ZnAsI [Cmcm, No. 63] by r2SCAN+D3(BJ) → density 5.067 g/cm³, mean distance to the nearest neighbour 2.498 Å, lattice constant a 4.265 Å, lattice constant b 21.02 Å, lattice constant c 3.906 Å, mean distance from the As site to its 4 nearest neighbours 2.471 Å
Ag2Te3 [Fdd2, No. 43] by r2SCAN+rVV10 → density 7.53 g/cm³
Pt4TeSe3 [R3m, No. 160] by vdW-DF3-opt2 → density 11.58 g/cm³, energy above competing phases 44 meV/atom, states at Fermi level 0.56 per eV per atom
Ni3Sc2O6 [C2/m, No. 12] by r2SCAN+U → density 5.17 g/cm³
NaNiVO4 [R-3] by r2SCAN → density 3.50 g/cm³, energy above competing phases -3 meV/atom, cohesive energy 5.23 eV/atom
Sc2OsPb [P4/mmm, No. 123] by r2SCAN → density 9.75 g/cm³, energy above competing phases 5 meV/atom, cohesive energy 5.27 eV/atom, states at Fermi level 0.25 per eV per atom
PdPtSi2 [Pmc21, No. 26] by r2SCAN → density 9.948 g/cm³, mean distance to the nearest neighbour 2.426 Å, lattice constant a 3.542 Å, lattice constant b 6.044 Å, lattice constant c 5.577 Å, mean distance from the Pd site to its 10 nearest neighbours 2.670 Å
Ge2S5 [Cm, No. 8], no spin by r2SCAN+rVV10 → density 3.03 g/cm³, cohesive energy 3.60 eV/atom
Pt8Ga [I4/mmm, No. 139] by r2SCAN → density 19.90 g/cm³, cohesive energy 5.57 eV/atom, states at Fermi level 1.002 per eV per atom
Ti4Mn6GeSi [P-3m1, No. 164] by r2SCAN → density 6.22 g/cm³, cohesive energy 4.22 eV/atom, states at Fermi level 0.58 per eV per atom
Sn2C13Si [P3m1, No. 156] by r2SCAN → density 4.785 g/cm³, mean distance to the nearest neighbour 1.645 Å, lattice constant a 2.712 Å, lattice constant c 22.97 Å, mean distance from the C site to its 4 nearest neighbours 1.747 Å
Sr4Se3 [R-3m, No. 166] by r2SCAN+rVV10 → density 4.06 g/cm³, energy above competing phases 45 meV/atom, cohesive energy 4.27 eV/atom, states at Fermi level 0.20 per eV per atom
SrSc2IrO6 [P-3m1, No. 164] by r2SCAN → density 6.52 g/cm³, energy above competing phases 358 meV/atom, cohesive energy 5.92 eV/atom, states at Fermi level 0.10 per eV per atom
GeS2 (germanium disulfide) [P42/nmc, No. 137] by r2SCAN+rVV10 → density 3.42 g/cm³, energy above competing phases 26 meV/atom, cohesive energy 3.78 eV/atom; vs experimental value: GeS2 (orthorhombic, Fdd2): density = 3.01 g/cm³ (298 K); GeS2 (phase not stated): cohesive energy = 3.63 eV per atom (heats of formation)
glassy Te-Sb-Ge (9 at.% Sb and 8 at.% Ge, balance Te) by r2SCAN+rVV10 (remark: a learned potential made the glass) → density 5.670 g/cm³, Young's modulus 21.103 GPa, mean coordination 2.436, mean bond length 2.809 Å, formation energy 0.079 eV/atom
Y2PtO5 [C2/m] by r2SCAN → density 7.23 g/cm³, energy above competing phases 128 meV/atom, cohesive energy 6.14 eV/atom